Formula & Space group & Theory & Wavelength at the reflectance minimum [nm] & dip reflectance [%] \\
\hline
orthorhombic SrGe & Pnma & r²SCAN & 460 & 40 \\
orthorhombic Zn2MgSr & Pnma & r²SCAN & 420 & 56 \\
hexagonal Ga3RhRu2Pa3 & P-62m & r²SCAN & 570 & 50 \\
tetragonal Ni9Mn2Ta & P4/mmm & r²SCAN & 720 & 58 \\
trigonal Al2Zn2Li5 & P-3m1 & r²SCAN & 540 & 33 \\
tetragonal SnGa3In4Ba2 & P-4m2 & r²SCAN & 570 & 59 \\
tetragonal Ga3Pt4ScCa2 & P-4m2 & r²SCAN & 390 & 36 \\
tetragonal Au4La2GeSi3 & P-4m2 & r²SCAN & 740 & 46 \\
tetragonal PdRuSc2C & P4/mmm & r²SCAN & 470 & 37 \\